First-principles data

| compound | symmetry | method | result |
|---|---|---|---|
| C12H6Br4O4S | C2/c | hybrid DFT (HSE06) | computed direct gap Eg^dir 4.06 eV; computed electronic band gap Eg with SOC included 4.05 eV |
| Cs₂CuO₈Se₂ | P1̄ | hybrid DFT (HSE06) | computed direct gap Eg^dir 4.19 eV |
| AgBr₆CsV | C2 | hybrid DFT (HSE06) | computed direct gap Eg^dir 1.27 eV |
| BaMnO2 | Pnma | hybrid DFT (HSE06) | computed direct gap Eg^dir 2.54 eV |